OFR2 gives FeCo3Ga4 in Im-3m a unit-cell volume of 183.0 Å³ and a number of atoms in the cell of 16.
r2SCAN gives monoclinic Li5NbO5 (lithium niobium oxide) in C2/m a unit-cell volume of 212.5 Å³, a number of formula units Z of 2 and a volume per atom of 9.660 Å³.
BLYP gives trigonal NaScCdCl6 (sodium scandium cadmium chloride) in P3 a unit-cell volume (9 atoms) of 217.8 Å³.
PBE+D3(BJ) predicts that monoclinic ReWS4 (rhenium tungsten sulfide) in Pm has a unit-cell volume of 102.6 Å³ and a number of formula units Z of 1.
r2SCAN+rVV10 predicts that tetragonal TaSiTe in P4/nmm has a unit-cell volume (Z = 2) of 125.9 Å³.
r2SCAN+U predicts that monoclinic TlV2WO8 (thallium vanadium tungsten oxide) in C2/m has a unit-cell volume (24 atoms) of 406.6 Å³.
r2SCAN+rVV10 predicts that trigonal Pb2CdBeTe4 (lead cadmium beryllium telluride) in P3m1 has a unit-cell volume of 286.3 Å³ and a number of formula units Z of 1.
PBEsol gives orthorhombic Fe4Co3Ni intermetallic in Pmmm a unit-cell volume of 87.80 Å³, a number of atoms in the cell of 8 and a volume per atom of 10.98 Å³.
PBEsol predicts that tetragonal Zn2STe in I-42d has a unit-cell volume of 371.5 Å³ and a number of formula units Z of 4.
PBE predicts that orthorhombic EuAu2In intermetallic in Cmcm has a unit-cell volume (16 atoms) of 385.6 Å³.
HSE06 gives tetragonal HfTaNi2Ge4 (hafnium tantalum nickel germanide) in P4mm a unit-cell volume of 121.9 Å³ and a number of atoms in the cell of 8.
r2SCAN+rVV10 gives trigonal NiTiB6N6F6 in P-3 a unit-cell volume (160 atoms) of 1614 Å³ and a volume per atom of 10.09 Å³.
PW91 gives rock-salt CaTe in Fm-3m a unit-cell volume (Z = 4) of 260.7 Å³.
r2SCAN+rVV10 gives empressite (AgTe) a unit-cell volume of 828.2 Å³, a number of formula units Z of 16 and a volume per atom of 25.88 Å³.
r2SCAN+D3(BJ) predicts that orthorhombic ScZr2AgCu2Al3 in Amm2 has a unit-cell volume of 305.4 Å³, a number of formula units Z of 2 and a volume per atom of 16.97 Å³.
r2SCAN+rVV10 predicts that hexagonal Ba2IrPtGa2 intermetallic in P-6m2 has a unit-cell volume (Z = 1) of 155.3 Å³.